When rhombohedral Rb$_2$LiGaF$_6$ in R-3m, No. 166 is calculated with HSE06 hybrid DFT, the optical dielectric constant is 2.10, the refraction index is 1.45, the birefringence Δn is 0.001, the normal-incidence reflectivity from ε$_∞$ is 0.034 and the clamped-ion polarisability is 8.96 Å³ per formula unit.

When cubic Ba$_2$CdUO$_6$ in Fm-3m, No. 225 is calculated with r2SCAN meta-GGA (remark: has imaginary modes), the optical dielectric constant is 4.34, the refraction index is 2.08, the birefringence Δn is 0.000, the normal-incidence reflectivity from ε$_∞$ is 0.124, the clamped-ion polarisability is 20.4 Å³ per formula unit and the largest ω$_{LO}$ among the polar modes is 691 1/cm.

We ran r2SCAN and r2SCAN+rVV10 on orthorhombic YMgInTe$_3$ in Cmcm, No. 63 and found that its optical dielectric constant is 8.95, its refraction index is 2.99, its birefringence Δn is 0.108, its normal-incidence reflectivity from ε$_∞$ is 0.249, its clamped-ion polarisability is 33.6 Å³ per formula unit and its largest ω$_{LO}$ among the polar modes is 292 1/cm.

We ran HSE06 hybrid DFT on BN in F-43m and found that its optical dielectric constant is 4.40. Experiment gives it an electronic permittivity of 4.5 (cubic, 300 K).

We ran HSE06 hybrid DFT on monoclinic Ba$_2$Ag(BO$_3$)$_2$ in C2/m, No. 12 and found that its optical dielectric constant is 4.15, its refraction index is 2.04, its birefringence Δn is 0.646, its normal-incidence reflectivity from ε$_∞$ is 0.117 and its clamped-ion polarisability is 19.3 Å³ per formula unit.

We ran HSE06, on the structure from r2SCAN+U on triclinic Bi$_{25}$FeO$_{39}$ in P1, No. 1 and found that its optical dielectric constant is 5.51.

We ran r2SCAN meta-GGA on hexagonal Ba$_5$Ta$_2$O$_9$Cl$_2$ in P6$_3$/mmc, No. 194 (remark: has imaginary modes) and found that its optical dielectric constant is 3.24, its refraction index is 1.80, its birefringence Δn is 0.057, its normal-incidence reflectivity from ε$_∞$ is 0.081, its clamped-ion polarisability is 39.2 Å³ per formula unit and its largest ω$_{LO}$ among the polar modes is 823 1/cm.

We ran r2SCAN and r2SCAN+rVV10 on orthorhombic YGaS$_3$ in Ama2, No. 40 and found that its optical dielectric constant is 5.02, its lattice contribution to the static dielectric constant is 4.28, its refraction index is 2.24, its birefringence Δn is 0.299, its normal-incidence reflectivity from ε$_∞$ is 0.147 and its clamped-ion polarisability is 17.3 Å³ per formula unit.

We ran r2SCAN and r2SCAN+rVV10 on orthorhombic MgCdTe$_2$ in Amm2, No. 38 and found that its optical dielectric constant is 5.93, its lattice contribution to the static dielectric constant is 2.57, its refraction index is 2.44, its birefringence Δn is 0.137, its normal-incidence reflectivity from ε$_∞$ is 0.175 and its clamped-ion polarisability is 20.2 Å³ per formula unit.

When hexagonal lithium decahydro-closo-decaborate (Li$_2$B$_{10}$H$_{10}$) in P6$_4$22, No. 181 is calculated with HSE06 hybrid DFT, the optical dielectric constant is 2.78, the refraction index is 1.67, the birefringence Δn is 0.027, the normal-incidence reflectivity from ε$_∞$ is 0.062 and the clamped-ion polarisability is 18.6 Å³ per formula unit.

When orthorhombic PMW (Pb$_2$MgWO$_6$) in Pnma, No. 62 is calculated with HSE06 hybrid DFT, the optical dielectric constant is 5.12, the refraction index is 2.26, the birefringence Δn is 0.085, the normal-incidence reflectivity from ε$_∞$ is 0.150 and the clamped-ion polarisability is 18.0 Å³ per formula unit.

We ran HSE06 hybrid DFT on YAgSiS4 in P21/m and found that its optical dielectric constant is 5.22, its refraction index is 2.29, its birefringence Δn is 0.147, its normal-incidence reflectivity from ε$_∞$ is 0.153 and its clamped-ion polarisability is 22.1 Å³ per formula unit.